Computed values

Q: What does r2SCAN+rVV10 give for tetragonal In2 N4 Sc1 Y1 (I4̄m2, #119)?
A: The CBM effective mass is 0.21 m0.

Q: What does r2SCAN+rVV10 give for triclinic Cl6 Pd1 Pt1 (P1̄, #2)?
A: The CBM effective mass is 1.78 m0.